Simulation summary

formula & symmetry & method & result \\
\hline
LiPtCu & Imma & LAK & unit-cell volume 187.2 Å³; number of formula units Z 4 \\
η-AuSn$_4$ & Ccce, orthorhombic & SCAN & unit-cell volume (20 atoms) 501.4 Å³; volume per atom 25.07 Å³ \\
monoclinic CaMg$_3$B$_{16}$ & Pm, monoclinic & r²SCAN & unit-cell volume 182.3 Å³; number of formula units Z 1 \\
orthorhombic OsSnO & Pmn2$_1$, orthorhombic & GGA-PBEsol & unit-cell volume (Z = 2) 93.31 Å³ \\
hexagonal Sm$_3$FeAlS$_7$ & P6$_3$, hexagonal & GGA-PBE & unit-cell volume 511.7 Å³; number of formula units Z 2 \\
Sr2GaSn3 & P63/mmc & r²SCAN & unit-cell volume (Z = 2) 372.1 Å³; volume per atom 31.01 Å³ \\
orthorhombic Ge$_2$Si$_5$C & Amm2, orthorhombic & r²SCAN & unit-cell volume (Z = 2) 290.7 Å³ \\
BaAlSn & P-6m2 & r²SCAN & unit-cell volume (3 atoms) 97.68 Å³ \\
tetragonal TiCl$_4$ & I$\bar{4}$2m, tetragonal & rVV10 & unit-cell volume 284.7 Å³; number of atoms in the cell 10 \\
PtPdSi & F-43m & BLYP & unit-cell volume (12 atoms) 199.6 Å³ \\
monoclinic SrPdAuSiGe & C2, monoclinic & GGA-PBEsol & unit-cell volume (Z = 2) 193.6 Å³ \\
cubic PbMg$_2$O$_4$ & Fd$\bar{3}$m, cubic & r²SCAN & unit-cell volume (56 atoms) 667.0 Å³ \\
CsYS2 & P63/mmc & r²SCAN & unit-cell volume (8 atoms) 232.7 Å³; volume per atom 29.09 Å³ \\
hexagonal LuI$_3$ & P6$_3$/mmc, hexagonal & HSE06+D3 & unit-cell volume (8 atoms) 349.7 Å³; volume per atom 43.71 Å³ \\
tetragonal TiZr$_2$Al & I4/mmm, tetragonal & r²SCAN & unit-cell volume (Z = 2) 157.6 Å³ \\
rhombohedral CdSn$_4$(PO$_4$)$_6$ & R$\bar{3}$, rhombohedral & r²SCAN & unit-cell volume (hexagonal axes, 105 atoms) 1389 Å³ \\